Calculated properties

| Compound | Space group | Method | Colour parameter L* | Color coordinate a* | CIELAB b* | Chroma in the CIE L*a*b* colour space |
|---|---|---|---|---|---|---|
| orthorhombic RhWB | Cmcm | r2SCAN meta-GGA | 81 | 3 | 1 | 3 |
| HfZrCu2Ga2 | P-6m2 | r2SCAN meta-GGA | 75 | 1 | 6 | 6 |
| tetragonal Rh2YSb2 | P4/nmm | r2SCAN meta-GGA | 72 | 2 | 2 | 3 |
| filled beta-Mn-type Pt2Mo3N | - | r2SCAN meta-GGA | 84 | -2 | 1 | 2 |
| orthorhombic Sn5GaAu4 | Immm | r2SCAN meta-GGA | 88 | 1 | 3 | 3 |
| tetragonal AuCu2Pt | P4/mmm | r2SCAN meta-GGA | 83 | -1 | 5 | 5 |
| rhombohedral Au8Ca3Sb | R3m | r2SCAN meta-GGA | 80 | 3 | 2 | 4 |
| WC-type VN | P-6m2 | r2SCAN meta-GGA | 77 | 0.00 | -4 | 4 |